{"formula": "NbSiP", "sg": "P4/nmm", "xc": "PBEsol+DMFT", "Sommerfeld constant [mJ/(mol K²)]": 2.058}